crystal, symmetry, case, functional, remark, result
La2OSeF2, R-3m, -, r2SCAN, -, mean La Bader volume 19.1 Å3; mean O Bader volume 15.9 Å3; mean Se Bader volume 33.0 Å3; mean F Bader volume 12.0 Å3
LaAsO4, "I41/a, no. 88", As self-interstitial, HSE06, -, transition level (4+/5+) above E_v 1.10 eV; transition level (4+/5+) below E_c 5.18 eV; transition level (3+/4+) above E_v 1.16 eV; transition level (3+/4+) below E_c 5.11 eV; transition level (+/3+) above E_v 2.87 eV; transition level (+/3+) below E_c 3.41 eV
In2AlNSb2, "P3m1, no. 156", -, r2SCAN, -, lowest optical-branch frequency at the BZ center (negative for an imaginary mode) 30.28 cm-1
Sr4BiSbN, Cmcm, -, r2SCAN+rVV10, -, N magnetic moment 0.21 μ_B
MgZnPbSnSe4, P2/m, -, PBEsol, -, incompressibility 62 GPa
amorphous Si50As20Te30, -, -, r2SCAN+rVV10, a learned potential made the glass; this method failed its lab check; its conductivities tend to be low, Allen-Feldman thermal conductivity at 600 K 0.174 W/m·K
Mg2Pd2H, Cmce, (010) surface, PBEsol, -, surface formation energy 1.08 J m-2
Li4Fe3CoAs4, P-42m, -, r2SCAN+DMFT at 600 K with a fixed double counting, -, "magnetic-ion character at the poorer band edge in DMFT, set to 0 if gapless or if a wide band determines the gap 0.00 %"